Computed values

* ZnCu3F8 (P1): r2SCAN mean phonon frequency (Cu) 206 cm-1, mean phonon frequency (Zn) 184 cm-1, mean phonon frequency (F) 288 cm-1
* Sr4AsSe2I (P2/m): r2SCAN+rVV10 shifted to the HSE06 gap calculated onset above band gap 0.37 eV, onset of direct absorption at 10 per μm 2.71 eV, direct absorption at 589 nm 3.5 per μm, efficiency of an ideal solar cell 0.5 μm thick by direct absorption 23.7 %
* cesium gadolinium sulfate (CsGd(SO4)2) (R32): r2SCAN other spins edge below the valence band top 0.00 eV, other spins edge above the conduction band bottom 1.65 eV
* MnSeO4 (Pnma), neutral Mn vacancy, Mn-rich: r2SCAN+U formation energy 5.9 eV
* Cd3HgSTe3 (R3m): PBEsol+U calculated band gap 0.0 eV
* Pt2MgSi2 (Cmcm): PET-OMat-S (machine-learned potential) volume 17 Å³/atom
* Ir5Y2B4(111) surface (Fmmm), a half-occupied layer of Ir termination above Y: r2SCAN outer atoms move out from slab middle (Ir) -0.17 Å
* Hg2Mg3Te5 (R3m), at p = 1 GPa: HSE06 lowest optical phonon at the zone centre (negative if imaginary) 17.26 cm⁻¹